{"formula": "As2MgScZn", "sg": "P3m1", "xc": "r²SCAN", "unit cell volume [Å³]": 99.11, "number of atoms in the cell": 5, "volume per atom [Å³]": 19.82}
{"formula": "BiPdPt3Sb7", "sg": "R3", "xc": "MACE-MPA-0 (machine-learned potential)", "unit cell volume (hexagonal axes, Z = 3) [Å³]": 861.8}
{"formula": "RuTe8S7O32", "sg": "P1", "xc": "r²SCAN", "unit-cell volume [Å³]": 739.2, "number of formula units Z": 1}
{"formula": "NbRu2Ti", "sg": "P4/mmm", "xc": "PBE", "volume of the unit cell (Z = 1) [Å³]": 61.17}
{"formula": "FeNi", "sg": "P3m1", "xc": "PET-OMat-S (machine-learned potential)", "volume of the conventional unit cell (Z = 3) [Å³]": 67.38, "volume per atom [Å³]": 11.23}
{"formula": "Hf3P4V", "sg": "P3m1", "xc": "PBEsol", "cell volume V (8 atoms) [Å³]": 131.7, "volume per atom [Å³]": 16.47}
{"formula": "InPt", "sg": "R-3m", "xc": "MS-B86bl", "cell volume V (hexagonal axes, Z = 3) [Å³]": 105.4}
{"formula": "Cs3ScTe3", "sg": "P-1", "xc": "r2SCAN+rVV10", "conventional cell volume (Z = 2) [Å³]": 657.0}
{"formula": "CoS2Zn", "sg": "Pmc21", "xc": "r2SCAN+rVV10", "conventional cell volume [Å³]": 149.4, "number of formula units Z": 2}
{"formula": "Fe4NiAl3", "sg": "Cmmm", "xc": "LDA", "remark": "doubtful", "unit-cell volume (16 atoms) [Å³]": 172.3}
{"formula": "Ba2SrSnN", "sg": "Cmcm", "xc": "r2SCAN+rVV10", "unit-cell volume (Z = 4) [Å³]": 646.2}
{"formula": "MnO3Sb", "sg": "Pnma", "xc": "r2SCAN+U", "unit cell volume [Å³]": 244.4, "number of atoms in the cell": 20, "volume per atom [Å³]": 12.22}